Calculated properties

## NaAg5Si3O9 (P21/c)
r²SCAN results
calculated density: 5.28 g/cm^3
energy above the convex hull of competing phases: 31 meV per atom
crystal binding energy relative to isolated atoms: 4.78 eV/atom

## spinel zinc thioaluminate, N-for-S substitution (N(S)), growth conditions most conducive to defect formation
r2SCAN with HSE06 band edges results
remark: further charges may be stable
formation energy (EF = Eg/2): 2.02 eV

## CaMg₂Bi₂ (#164)
r2SCAN+rVV10 results
electric field gradient (EFG) Vzz at calcium nuclei: -0.021 ×10²¹ V/m²
asymmetry parameter of the electric field gradient at Ca: 0.00
size of the Ca NMR quadrupolar coupling CQ: 0.020 MHz
Ca NQR frequency ν_NQR (highest line): 0.004 MHz
electric field gradient (EFG) Vzz at magnesium nuclei: -0.043 ×10²¹ V/m²
asymmetry parameter of the electric field gradient at Mg: 0.00

## Zr₂V₃Pt (#194)
MACE-MPA-0 (machine-learned potential) results
modulus of rigidity (Hill average): 44.50 GPa
aggregate Young's modulus Y (VRH): 120.4 GPa
elastic constant C11: 192.3 GPa
elastic constant C12: 114.3 GPa
elastic constant C13: 100.5 GPa
elastic constant C33: 216.2 GPa

## cubic ErSb(100) on cubic NdPdBi(100)
r2SCAN+rVV10 with HSE06 band edges results
remark: this method failed a lab check: a barrier's change between two metals on one substrate; 4f levels left out
ΦBn: 0.40 eV
ΦBp: -0.18 eV

## Y₂In₃UTe₆ (#12)
r2SCAN+rVV10 results
hull distance: 36 meV per atom
crystal binding energy relative to isolated atoms: 4.14 eV/atom
calculated density: 6.24 g/cm^3
formation energy E_f calculated with spin–orbit coupling (SOC): -0.987 eV/atom

## Hf₂ZrNiSi₄ (#25)
MS-PBEl results
theoretical bandgap: 0.00 eV

## Tm₂ReAl₃ (#194)
isotropic Eliashberg theory in r2SCAN results
Tc (iso. Eliashberg, r2SCAN): 0.0 K

## Be₁₅Al₄O₂₁(101̄0) surface (#157)
r²SCAN results
E_surf: 1.52 J m⁻²

## Ti₄Au₂CN (#164)
r²SCAN results
bare conduction-electron plasma energy Ep: 3.05 eV
smallest eigenvalue of the unscreened plasma frequency tensor: 2.64 eV
lowest-energy plasmon: 11.74 eV
solar absorptivity of the opaque material: 42 %
visible light transmittance of a 10 nm film: 26 %
width of the hyperbolic frequency range: 0.00 eV

## Ba₂NiRhO₆ (#225)
r2SCAN+U results
shear elastic modulus: 74.0 GPa
Young's modulus: 189 GPa
Poisson's coefficient ν: 0.27
calculated density: 6.84 g/cm^3
incompressibility K: 139 GPa
universal anisotropy index (5G_V/GR + KV/KR − 6): 0.18

## La₇YO₁₂ (#6), (001) in-plane biaxial strain of +1.6%
B3PW91 results
theoretical smallest valence-to-conduction band gap at the same k-point: 4.581 eV

## Zn₄S₂SeTe (#156)
PBEsol results
formation energy from the elements: -0.63 eV/atom

## HfCo₄Ge₆ (#121)
r²SCAN results
cell parameter a: 6.138 Å
c-axis lattice parameter: 8.524 Å
calculated density: 8.791 g/cm^3
⟨dNN⟩: 2.339 Å
shortest Hf–neighbor distance in the first coordination shell: 2.781 Å
maximum first-shell Hf–neighbour separation r_max: 3.447 Å

## Rh4InBi12 (Im-3)
r2SCAN+rVV10 results
formation energy from the elements: -0.17 eV/atom

## CsCuS6 (P-1)
r2SCAN+rVV10 results
shear elastic modulus: 8.9 GPa
Young's modulus: 23.2 GPa
Poisson's coefficient ν: 0.30
calculated density: 3.26 g/cm^3
incompressibility K: 18.6 GPa
universal anisotropy index (5G_V/GR + KV/KR − 6): 0.43